DFT results

HISS predicts that orthorhombic RhCu2In in Cmmm, No. 65 has a unit-cell volume of 114.2 Å³ and a number of atoms in the cell of 8.

rigid-ion Morse (force field) predicts that orthorhombic ZrGeO4 in Pmmn, No. 59 has a unit-cell volume of 131.2 Å³ and a number of atoms in the cell of 12.

DFT-PBEsol gives rhombohedral SnTe in R3m, No. 160 a unit-cell volume (hexagonal axes) of 186.5 Å³ and a number of atoms in the cell of 6.

DFT-r2SCAN predicts that orthorhombic SrPbO3 in Pnma has a unit-cell volume (20 atoms) of 295.2 Å³ and a volume per atom of 14.76 Å³.